{"formula": "CaAl2Te4", "sg": "P4/nbm", "case": "Al on Te's site", "xc": "HSE", "remark": "further charges may be stable", "ε(3+/+) − Ev [eV]": 0.34, "Ec − ε(3+/+) [eV]": 1.63, "ε(+/0) − Ev [eV]": 1.35, "Ec − ε(+/0) [eV]": 0.63, "ε(0/−) − Ev [eV]": 1.63, "Ec − ε(0/−) [eV]": 0.35}
{"formula": "alpha-quartz O2Si", "case": "F–vacancy complex (F_O–V_O)", "xc": "HSE", "metastable ε(2+/+) − Ev [eV]": 1.11, "metastable Ec − ε(2+/+) [eV]": 6.67}
{"formula": "hexagonal WO3", "sg": "P6/mmm", "xc": "HSE06 + spin-orbit coupling", "relaxation-time-normalized electrical conductivity of the undoped crystal parallel to the a axis at 900 K [×10¹⁸ per Ω m s]": 0.00040, "relaxation-time-normalized electrical conductivity of the undoped crystal parallel to the c axis at 900 K [×10¹⁸ per Ω m s]": 0.0012}
{"formula": "orthorhombic GeSe3TeZr", "sg": "Cmc21, no. 36", "xc": "r2SCAN+rVV10", "average Bader charge of Zr [e]": 1.85, "average Bader charge of Ge [e]": 0.56, "average Bader charge of Te [e]": -0.18, "average Bader charge of Se [e]": -0.74}
{"formula": "SrPb2MgCl8", "sg": "P2/m", "xc": "r2SCAN+rVV10", "valence-band separation Ev1 − Ev2 [eV]": 0.13}
{"formula": "rhombohedral Bi2CaLi2Na2", "sg": "R-3m, no. 166", "case": "P substitutional on Bi (P_Bi), substituted fraction x = 1/8", "xc": "HSE", "substitution energy [eV]": 0.04}
{"formula": "double perovskite Ba2LuO6Ru", "xc": "HSE", "ε_inf": 5.12, "refractive index (RI)": 2.26, "birefringence": 0.000, "sub-bandgap reflectance": 0.150, "electronic part of the polarisability (αel) [Å³ per formula unit]": 19.6}
{"formula": "triclinic Cl6CuFr", "sg": "P-1, no. 2", "xc": "r2SCAN+rVV10", "electron DOS mass mde [m0]": 13, "conduction-band effective DOS at room temperature [per cm³]": 1.1e+21, "gap to the next-higher conduction band [eV]": 1.62, "hole effective mass [m0]": 4.3, "density-of-states mass md* for holes [m0]": 8.4, "valence-band effective DOS at room temperature [per cm³]": 6.1e+20}